Computed values

crystal; space group; system; theory; result
Ba₃Sn₂S₇; I4/mmm; -; PET-OMat-S (machine-learned potential); "elastic constant C44 17.66 GPa; Poisson's ratio (Hill average) 0.318; longitudinal speed of sound in a polycrystal 4.064 km/s; transverse speed of sound in a polycrystal 2.099 km/s; elastic Debye temperature 232.0 K"
LiMgMn₂GeAs; P4mm; double counting: fixed, bands: r2scan, kelvin: 600, wavelength: 5000; r2SCAN+DMFT at 600 K with no U on the anions and a fixed double counting, paramagnetic, from the conductivity under 0.5 eV; plasma energy of the conductivity under 0.5 eV by DMFT 2.48 eV